crystal, space group, functional, net magnetic moment μ [μB per atom]
rhombohedral Sc₂CoZn₃, R3̄m, DFT (r2SCAN), 0.12
orthorhombic Bi₂MnSnS₆, Pmn2₁, r2SCAN+rVV10, 0.00